triclinic C$_4$H$_2$S$_4$ (P1) was studied in r2SCAN+D4, where its volume of the unit cell (10 atoms) equals 155.8 Å³ and its volume per atom equals 15.58 Å³.
hexagonal Sc$_3$Ge$_2$ (P6$_3$/mmc) was studied in r²SCAN, where its unit cell volume equals 995.0 Å³ and its number of atoms in the cell equals 50.
Within WC, monoclinic Li$_2$MgSiS$_2$Te$_2$ (C2) is found to have a unit cell volume (Z = 2) of 392.4 Å³.
Within HSEsol, monoclinic Ba$_6$Sn$_2$NCl (P2$_1$/c) is found to have a unit cell volume (Z = 2) of 731.6 Å³.
Within GGA-PBE, rhombohedral In$_2$GaAlO$_6$ (R3) is found to have a volume of the conventional unit cell (hexagonal axes, 30 atoms) of 336.2 Å³.
Within r²SCAN, CdZn3TeS3 (Amm2) is found to have a volume of the conventional unit cell (16 atoms) of 370.1 Å³.
orthorhombic Ni$_5$AuPd$_2$ (Cmmm) was studied in EAM (force field), where its conventional cell volume (16 atoms) equals 205.5 Å³.
Ca2Au2Ga3Al (Cm) was studied in MACE-MPA-0 (machine-learned potential), where its cell volume V equals 321.3 Å³ and its number of atoms in the cell equals 16.
Within r2SCAN+rVV10, triclinic C$_{12}$H$_{14}$N$_4$S$_2$ (P-1) is found to have a volume of the conventional unit cell (32 atoms) of 317.1 Å³ and a volume per atom of 9.910 Å³.
triclinic ScBiS$_2$ (P1) was studied in rev-vdW-DF2, where its volume of the unit cell (Z = 2) equals 202.6 Å³.
trigonal Al$_2$InSi$_3$C$_3$N$_3$ (P31m) was studied in HSE, where its unit cell volume equals 131.9 Å³ and its number of formula units Z equals 1.
Within r²SCAN, monoclinic Ga$_2$Al$_4$N$_3$As$_3$ (Cm) is found to have a conventional cell volume (24 atoms) of 386.5 Å³.
triclinic Cd$_8$O$_2$Se$_5$S (P1) was studied in GGA-PBEsol, where its conventional cell volume equals 388.1 Å³, its number of formula units Z equals 1 and its volume per atom equals 24.26 Å³.
orthorhombic Li$_2$SnS$_2$Se (Cmc2$_1$) was studied in GGA-PBEsol, where its unit cell volume (24 atoms) equals 556.0 Å³.
Within r2SCAN+rVV10, tetragonal RbCd$_4$P$_3$ (P4/mmm) is found to have a cell volume of 199.0 Å³, a number of atoms in the cell of 8 and a volume per atom of 24.88 Å³.
Within r²SCAN, orthorhombic LiMo$_3$N$_4$ (Pbcm) is found to have a unit-cell volume (32 atoms) of 310.4 Å³.
UAg2F6 (P-62m, hexagonal) was studied in HSE, where its cell volume equals 128.8 Å³ and its number of formula units Z equals 1.
SrCaAu2Sn2 (P-3m1) was studied in PET-OMat-S (machine-learned potential), where its unit-cell volume (6 atoms) equals 156.2 Å³ and its volume per atom equals 26.04 Å³.
Within PET-OMat-S (machine-learned potential), tetragonal ScHgC$_2$ (P4/nmm) is found to have a unit cell volume (Z = 2) of 131.7 Å³ and a volume per atom of 16.47 Å³.
Within rev-vdW-DF2, GaAlAsSb (Pmm2) is found to have a cell volume V (4 atoms) of 107.3 Å³ and a volume per atom of 26.82 Å³.
trigonal Ba$_2$GeVS$_6$ (P-3m1) was studied in GGA-PBEsol, where its unit cell volume equals 218.6 Å³ and its number of formula units Z equals 1.
alpha-cristobalite germania (P4$_1$2$_1$2) was studied in MACE-MPA-0 (machine-learned potential), where its unit-cell volume (Z = 4) equals 193.2 Å³.
rhombohedral BiAlO$_3$ was studied in r²SCAN, where its volume of the conventional unit cell (hexagonal axes) equals 332.7 Å³, its number of atoms in the cell equals 30 and its volume per atom equals 11.09 Å³.
hexagonal Hf$_5$ZrAl$_3$ (P6$_3$/mcm) was studied in r²SCAN, where its volume of the unit cell (Z = 2) equals 357.5 Å³.